## Ce2ThO6 (space group Immm)
DFT-r2SCAN results
crystallographic density D_x: 8.12 g/cm³
decomposition energy (negative if stable): 7 meV/atom
atomization energy per atom: 7.31 eV atom⁻¹

## germanium monotelluride (space group P213)
r²SCAN+D4 results
crystallographic density D_x: 5.88 g/cm³
lab value: GeTe (R3m): density = 6.19 g/cm³ (298 K)

## niobium(IV) carbide (space group P-6m2)
DFT-PBEsol results
crystallographic density D_x: 7.683 g/cm³
average nearest-neighbour interatomic distance: 2.257 angstrom
unit cell dimension a: 3.028 angstrom
cell parameter along the c axis: 2.855 angstrom
average of the 6 shortest interatomic distances from the C site: 2.257 angstrom
lab value: NbC (NaCl type, Fm-3m): density = 7.85 g/cm³ (X-ray density)

## La6PtI10 (space group P-1)
r²SCAN+rVV10 results
crystallographic density D_x: 5.38 g/cm³
atomization energy per atom: 4.31 eV atom⁻¹

## K2AgBSe4 (space group P-1)
r²SCAN+rVV10 results
crystallographic density D_x: 4.10 g/cm³
decomposition energy (negative if stable): 57 meV/atom
atomization energy per atom: 3.43 eV atom⁻¹

## SrY5As4 (space group P-3m1)
r²SCAN+rVV10 results
crystallographic density D_x: 4.80 g/cm³
atomization energy per atom: 5.00 eV atom⁻¹

## RbB2O3F (space group P321)
DFT-r2SCAN results
crystallographic density D_x: 3.24 g/cm³
atomization energy per atom: 5.91 eV atom⁻¹

## LiSrPo3 (space group C2221)
r²SCAN+rVV10 results
crystallographic density D_x: 7.28 g/cm³
decomposition energy (negative if stable): 128 meV/atom
atomization energy per atom: 3.06 eV atom⁻¹
N(E_F): 0.48 per eV per atom

## PtZrSe4 (space group P-3m1)
r²SCAN+rVV10 results
crystallographic density D_x: 7.09 g/cm³
decomposition energy (negative if stable): 4 meV/atom
atomization energy per atom: 4.82 eV atom⁻¹

## HfNi12Ga3 (space group P4/mmm)
DFT-r2SCAN results
crystallographic density D_x: 9.89 g/cm³
decomposition energy (negative if stable): 5 meV/atom
atomization energy per atom: 4.75 eV atom⁻¹
N(E_F): 0.56 per eV per atom

## CaTiN2 (space group Pmmn)
DFT-r2SCAN results
crystallographic density D_x: 3.60 g/cm³
decomposition energy (negative if stable): -93 meV/atom
atomization energy per atom: 5.73 eV atom⁻¹

## PtRhSBr5 (space group P-1)
r²SCAN+rVV10 results
crystallographic density D_x: 6.03 g/cm³
decomposition energy (negative if stable): 7 meV/atom
atomization energy per atom: 3.26 eV atom⁻¹